BP(111)B (F-43m) on InN(11-20) (P63mc) was studied in r2SCAN+rVV10 with HSE06 band edges, where its valence band discontinuity ΔEv (positive if higher in BP) equals 0.55 eV and its conduction band discontinuity ΔEc (positive if higher in BP) equals 1.82 eV. Within r2SCAN+rVV10 with HSE06 band edges, KCl(110) (Fm-3m) on CuInS2(110) (I-42d) is found to have a valence band discontinuity ΔEv (positive if higher in KCl) of -3.15 eV and a conduction band discontinuity ΔEc (positive if higher in KCl) of 2.25 eV. SiC(110) (F-43m) on Cu2GeS3(010) (Cc), fit 2 was studied in r2SCAN+rVV10 with HSE06 band edges, where its valence band discontinuity ΔEv (positive if higher in SiC) equals -0.974 eV and its conduction band discontinuity ΔEc (positive if higher in SiC) equals 0.0194 eV. Within r2SCAN+rVV10 with HSE06 band edges, InGaP2(112) (P-4m2) [zincblende (110)] on La2Zr2O7(110) (Fd-3m) is found to have a valence band discontinuity ΔEv (positive if higher in InGaP2) of 2.80 eV and a conduction band discontinuity ΔEc (positive if higher in InGaP2) of -0.963 eV. NaAlF4(010) (Cmcm) on MgTiO3(10-14) (R-3) was studied in r2SCAN+rVV10 with HSE06 band edges, where its valence band discontinuity ΔEv (positive if higher in NaAlF4) equals -2.64 eV and its conduction band discontinuity ΔEc (positive if higher in NaAlF4) equals 1.38 eV. ZrS3(001) (P21/m) on SiC(110) (F-43m) was studied in r2SCAN+rVV10 with HSE06 band edges, where its valence band discontinuity ΔEv (positive if higher in ZrS3) equals 0.23 eV and its conduction band discontinuity ΔEc (positive if higher in ZrS3) equals -0.03 eV. Within r2SCAN+rVV10 with HSE06 band edges, ScTaO4(110) (P2/c) on CaB2O4(101) (Pbcn) is found to have a valence band discontinuity ΔEv (positive if higher in ScTaO4) of 0.89 eV and a conduction band discontinuity ΔEc (positive if higher in ScTaO4) of -0.54 eV. Within r2SCAN+rVV10 with HSE06 band edges, BN(110) (F-43m) on Bi2Se3(0001) (R-3m) is found to have a valence band discontinuity ΔEv (positive if higher in BN) of -1.95 eV and a conduction band discontinuity ΔEc (positive if higher in BN) of 3.62 eV.